α-CaF₂(110) on top of tetragonal ZnSiAs₂(110) / r²SCAN+rVV10 / work of separation W_sep 0.859 J m-2 / closest atomic contact across the interface 1.70 Å / interface dipole (ID) -2.28 eV
Na2VAs2 (Ibam) / r²SCAN / hole effective mass along [001] 0.14 m0